{"formula": "orthorhombic perovskite NaMnF3", "xc": "vdW-DF-cx", "spin contribution to the Mn magnetic moment [Bohr magnetons]": 4.14}
{"formula": "Y2AuZn2 intermetallic", "sg": "C2/m", "xc": "r2SCAN meta-GGA", "Drude plasma frequency [eV]": 3.32, "rms Fermi velocity ⟨v_F²⟩^(1/2) [×10⁵ m/s]": 3.38, "resistivity–mean free path product (ρλ) [×10⁻¹⁶ Ω m²]": 16.2, "ωp,min [eV]": 2.51, "ωp,max [eV]": 4.00, "ρ × λ (best axis) [×10⁻¹⁶ Ω m²]": 12.0}
{"formula": "ZrPd2Zn2", "sg": "C2/m", "xc": "r2SCAN meta-GGA", "imaginary part of the interband dielectric function at 0.5 eV": 29, "imaginary part of the interband dielectric function at 0.75 eV": 29, "imaginary part of the interband dielectric function at 1 eV": 30, "imaginary part of the interband dielectric function at 1.25 eV": 34, "imaginary part of the interband dielectric function at 1.5 eV": 28, "imaginary part of the interband dielectric function at 2 eV": 22}
{"formula": "francium platinum oxide Fr4PtO4", "sg": "I4/m", "xc": "r²SCAN+rVV10", "absolute value of the spin moment μS at the Pt site (SOC included) [Bohr magnetons]": 0.58, "absolute value of the spin moment μS at the O site (SOC included) [Bohr magnetons]": 0.23, "total spin magnetization with SOC [μB per formula unit]": 1.79}
{"formula": "EuTiSbO6", "sg": "P312", "xc": "r2SCAN meta-GGA", "n(Eu 5d) per atom summed over filled states": 1.0, "VBM-referenced center of mass of the occupied Eu 5d partial DOS [eV]": -2.73, "n(Eu 4f) per atom summed over filled states": 6.2, "VBM-referenced center of mass of the occupied Eu 4f partial DOS [eV]": -0.90, "n(Ti 3d) per atom summed over filled states": 1.9, "VBM-referenced center of mass of the occupied Ti 3d partial DOS [eV]": -2.97}
{"formula": "hafnium zirconium oxide HfZrO4", "sg": "Pc", "case": "vacancy-Sc pair (VO–ScHf), chemically ordered alloy", "xc": "HSE06 hybrid DFT", "remark": "shallow levels aren't counted", "maximum stable defect charge q [e]": 2, "lowest stable q [e]": -3}
{"formula": "vanadium carbide V2C", "sg": "Pnma", "xc": "r2SCAN meta-GGA", "incompressibility [GPa]": 245}
{"formula": "ZnGa11", "sg": "P6/mmm", "xc": "r2SCAN meta-GGA", "Zn 3d projected DOS at the Fermi level (states/eV per Zn atom)": 0.008, "Ga 4s projected DOS at the Fermi level (states/eV per Ga atom)": 0.11, "Ga 4p projected DOS at the Fermi level (states/eV per Ga atom)": 0.26}